{"formula": "orthorhombic Sc₂Ni₂Si", "sg": "No. 64", "xc": "r²SCAN", "net magnetic moment [μB/formula unit]": 0.00}
{"formula": "ε-InSe", "sg": "P-6m2", "xc": "r²SCAN+rVV10", "total spin moment [μB per formula unit]": 0.00}
{"formula": "CoNiPt4", "sg": "C2/m", "xc": "r²SCAN", "total magnetic moment [μB per formula unit]": 4.53}
{"formula": "tetragonal Ho₂SbO₂", "sg": "No. 139", "xc": "HSE", "remark": "other calculations of this phase find no net moment", "net moment [μB/formula unit]": 7.8}
{"formula": "orthorhombic Cd₂ScIn₅O₁₀F₂", "sg": "No. 24", "xc": "r²SCAN+rVV10", "total magnetic moment [μB per formula unit]": 0.00}
{"formula": "hexagonal Zr₂CrN", "sg": "No. 194", "xc": "r²SCAN", "remark": "not the ground state", "magnetic moment [μB per formula unit]": 2.48}
{"formula": "monoclinic U₂Ir", "sg": "No. 12", "xc": "r²SCAN", "total spin moment [μB per formula unit]": 0.00}
{"formula": "cubic Y₁₆Rh₁₅Sn", "sg": "No. 225", "xc": "r²SCAN", "magnetic moment [μB/formula unit]": 0.00}